Calculated properties

formula  space group  functional  volume-specific absorption cross-section σ_abs/V of a small sphere in H₂O (400–700 nm) [μm²/μm³]  volume-specific absorption cross-section σ_abs/V of a small sphere in H₂O (700–1350 nm) [μm²/μm³]
Y4PtPS2  P2/m, No. 10  r²SCAN  14  16